Simulation summary

| compound | symmetry | case | theory | mean phonon thermal conductivity κ$_{ph}$ at 300 K from the Peierls-Boltzmann equation with a learned interatomic potential [W/(m K)] | largest eigenvalue of the κ$_{l}$ tensor at 300 K (MLIP + BTE) [W/(m K)] | lattice thermal conductivity along the least conductive direction at 300 K (BTE, machine-learned potential) [W/(m K)] | lattice thermal conductivity anisotropy ratio κ$_{max}$/κ$_{min}$ at 300 K (BTE, machine-learned potential) | direction-averaged LTC in the isotopically pure limit at 300 K (MLP-based phonon BTE) [W/(m K)] | average phonon linewidth as a percentage of frequency at 300 K from a BTE calculation with a machine learning potential (MLP) [%] |
|---|---|---|---|---|---|---|---|---|---|
| NaAlTe3 | Pnma | temperature: 300 | Boltzmann equation in PET-MAD, on a structure that the potential relaxed and DFT didn't | 0.84 | 1.08 | 0.60 | 1.82 | 0.84 | 4.52 |
| AgCu$_{2}$Pt$_{4}$B$_{3}$S$_{10}$ | P222$_{1}$ | temperature: 300 | Boltzmann equation in PET-MAD, on a structure that the potential relaxed and DFT didn't | 8.48 | 10.85 | 4.26 | 2.55 | 8.65 | 1.32 |
| MgIr$_{2}$S$_{4}$ | Fd$\bar{3}$m | temperature: 300 | Boltzmann equation in PET-MAD, on a structure that the potential relaxed and DFT didn't | 20.77 | 20.77 | 20.77 | 1.00 | 20.91 | 0.55 |
| MgV$_{2}$O$_{6}$ | C2/m | temperature: 300 | Boltzmann equation in PET-MAD, on a structure that the potential relaxed and DFT didn't | 4.57 | 6.23 | 3.19 | 1.95 | 4.58 | 3.82 |